Computed values

La5In3O (I4/mcm)
functional: r²SCAN
electrons per atom (filled shells, In 5p): 2.3
band centre from the Fermi level (filled shells, In 5p): -1.14 eV
electrons per atom (filled shells, O 2p): 4.6
band centre from the Fermi level (filled shells, O 2p): -5.20 eV

C19H11Cl2CuN3OS2 (P-1)
functional: r2SCAN+rVV10
electrons per atom (filled shells, Cu 3d): 9.3
band centre from the valence band top (filled shells, Cu 3d): -2.35 eV
electrons per atom (filled shells, C 2p): 2.6
band centre from the valence band top (filled shells, C 2p): -5.25 eV
electrons per atom (filled shells, O 2p): 4.2
band centre from the valence band top (filled shells, O 2p): -5.76 eV

Nb3W2Mo (Imma)
functional: r²SCAN
electrons per atom (filled shells, Nb 4d): 4.2
band centre from the Fermi level (filled shells, Nb 4d): -2.12 eV
electrons per atom (filled shells, W 5d): 4.9
band centre from the Fermi level (filled shells, W 5d): -2.02 eV
electrons per atom (filled shells, Mo 4d): 5.3
band centre from the Fermi level (filled shells, Mo 4d): -1.96 eV

Ruddlesden-Popper Sr4Fe3O10
functional: r2SCAN+U
electrons per atom (filled shells, Fe 3d): 5.6
band centre from the Fermi level (filled shells, Fe 3d): -6.11 eV
electrons per atom (filled shells, O 2p): 5.1
band centre from the Fermi level (filled shells, O 2p): -2.60 eV

BaPtCd2 (Cmcm)
functional: r²SCAN
electrons per atom (filled shells, Ba 5p): 6.0
band centre from the Fermi level (filled shells, Ba 5p): -13.81 eV
electrons per atom (filled shells, Pt 5d): 9.5
band centre from the Fermi level (filled shells, Pt 5d): -2.77 eV
electrons per atom (filled shells, Cd 4d): 10
band centre from the Fermi level (filled shells, Cd 4d): -8.97 eV

C7H14Cl2O3 (Pmn21)
functional: r2SCAN+rVV10
electrons per atom (filled shells, Cl 3p): 5.1
band centre from the valence band top (filled shells, Cl 3p): -2.47 eV

BaYCoMnO5 (P4mm)
functional: r2SCAN+U
electrons per atom (filled shells, Mn 3d): 5.0
band centre from the Fermi level (filled shells, Mn 3d): -4.09 eV
electrons per atom (filled shells, O 2p): 5.1
band centre from the Fermi level (filled shells, O 2p): -3.64 eV

SrZnGa2Ge (Imm2)
functional: r²SCAN
electrons per atom (filled shells, Zn 3d): 10
band centre from the Fermi level (filled shells, Zn 3d): -7.73 eV
electrons per atom (filled shells, Ga 4s): 1.2
band centre from the Fermi level (filled shells, Ga 4s): -6.96 eV
electrons per atom (filled shells, Ga 4p): 2.6
band centre from the Fermi level (filled shells, Ga 4p): -3.60 eV

C14H16N6O4 (P21)
functional: r2SCAN+rVV10
electrons per atom (filled shells, N 2p): 3.0
band centre from the valence band top (filled shells, N 2p): -4.85 eV

LaAuSb2 (I4/mmm)
functional: r2SCAN+rVV10
electrons per atom (filled shells, Sb 5s): 1.6
band centre from the Fermi level (filled shells, Sb 5s): -9.30 eV
electrons per atom (filled shells, Sb 5p): 3.5
band centre from the Fermi level (filled shells, Sb 5p): -2.72 eV

Sc6Pd2Si (P-62m)
functional: r²SCAN
electrons per atom (filled shells, Sc 3d): 1.8
band centre from the Fermi level (filled shells, Sc 3d): -1.53 eV
electrons per atom (filled shells, Pd 4d): 9.3
band centre from the Fermi level (filled shells, Pd 4d): -3.57 eV
electrons per atom (filled shells, Si 3p): 3.5
band centre from the Fermi level (filled shells, Si 3p): -2.57 eV

Al5As2PSe3 (Pmm2)
functional: r²SCAN
electrons per atom (filled shells, Al 3p): 1.7
electrons per atom (filled shells, As 4s): 1.4
band centre from the valence band top (filled shells, As 4s): -11.24 eV
electrons per atom (filled shells, As 4p): 3.9
band centre from the valence band top (filled shells, As 4p): -2.99 eV
electrons per atom (filled shells, P 3p): 4.0